Co-Pt compound Co₁₂Pt₁₇ [I4̄3m, cubic] | r²SCAN | relative change in magnetic moment per unit volumetric strain, (dM/M)/(dV/V) 0.32 | B 236 GPa
KLi₂F₃ (potassium lithium fluoride) [I4/mmm, tetragonal] | LDA (VWN) | computed bandgap energy 6.64 eV
Y₆AsTe₂Se₃ [C2/m, monoclinic] | r2SCAN+rVV10 | compression modulus 76 GPa
a-Fe₅₇Si₂₀P₁₈B₅ | r²SCAN (remark: a learned potential made the glass) | density 6.23 g/cm3